Simulation summary

r2SCAN, Reuss's bound at 300 K gives rhombohedral Ca3O4Sr [R-3m] a Reuss bulk modulus at 300 K by r2SCAN of 104.0 GPa.
r2SCAN, Reuss's bound at 300 K gives trigonal Hf2N4Zr3 [P-3m1] a Reuss bulk modulus at 300 K by r2SCAN of 219.4 GPa.
r2SCAN+rVV10, Reuss's bound at 300 K gives monoclinic Nb3Se2Te4 [C2/m] a Reuss bulk modulus at 300 K by r2SCAN of 29.8 GPa.